BaPdZn₂ (Cmcm, No. 63) was studied in r2SCAN, where its calculated band gap Eg equals 0.0 eV.
The oxygen 1s core state in eulytite (Bi₄Si₃O₁₂) was studied in HSE06, where its VBM-referenced binding energy (BE) equals 527.36 eV.